monoclinic Zn2Sn2As3N (space group No. 5), 600 K by r2SCAN -> heat-carrier mean free path (median) 61 nm, v_median of heat-carrying phonons 2.3 km s⁻¹, median lifetime of the phonons responsible for heat conduction 22 ps
tetragonal TlNdMo2O8 (space group No. 126), 300 K by r2SCAN -> heat-carrier mean free path (median) 2.9 nm, v_median of heat-carrying phonons 1.5 km s⁻¹, median lifetime of the phonons responsible for heat conduction 1.8 ps
cubic Mg4B6O12S (space group No. 217), 300 K by r2SCAN -> heat-carrier mean free path (median) 130 nm, v_median of heat-carrying phonons 4.7 km s⁻¹, median lifetime of the phonons responsible for heat conduction 24 ps
trigonal KPtIO6 (space group No. 149), 300 K by r2SCAN -> heat-carrier mean free path (median) 31 nm, v_median of heat-carrying phonons 2.8 km s⁻¹, median lifetime of the phonons responsible for heat conduction 14 ps
monoclinic BaSeO3 (space group No. 11), 300 K by r2SCAN -> heat-carrier mean free path (median) 15 nm, v_median of heat-carrying phonons 2.1 km s⁻¹, median lifetime of the phonons responsible for heat conduction 6.5 ps
orthorhombic CoSbS3 (space group No. 62), 600 K by r2SCAN -> heat-carrier mean free path (median) 5.2 nm, v_median of heat-carrying phonons 2.3 km s⁻¹, median lifetime of the phonons responsible for heat conduction 2.4 ps
rhombohedral Rb2CaP2O6 (space group No. 166), 600 K by r2SCAN -> heat-carrier mean free path (median) 2.2 nm, v_median of heat-carrying phonons 2.4 km s⁻¹, median lifetime of the phonons responsible for heat conduction 1.1 ps
hexagonal LiCdBO3, 300 K by r2SCAN -> heat-carrier mean free path (median) 40 nm, v_median of heat-carrying phonons 2.9 km s⁻¹, median lifetime of the phonons responsible for heat conduction 14 ps
rhombohedral Rb4La3CeSe8 (space group No. 166), 300 K by r²SCAN+rVV10 -> heat-carrier mean free path (median) 18 nm, v_median of heat-carrying phonons 1.7 km s⁻¹, median lifetime of the phonons responsible for heat conduction 9.5 ps
double perovskite Sr2TmRuO6, 300 K by r2SCAN -> heat-carrier mean free path (median) 21 nm, v_median of heat-carrying phonons 2.7 km s⁻¹, median lifetime of the phonons responsible for heat conduction 6.9 ps
Gd2Hf2O5S2 (space group I4/mmm), at 600 K by r2SCAN -> heat-carrier mean free path (median) 21 nm, v_median of heat-carrying phonons 2.7 km s⁻¹, median lifetime of the phonons responsible for heat conduction 7.6 ps
orthorhombic Sr3SiP4 (space group No. 62), 600 K by r2SCAN -> heat-carrier mean free path (median) 16 nm, v_median of heat-carrying phonons 2.6 km s⁻¹, median lifetime of the phonons responsible for heat conduction 4.9 ps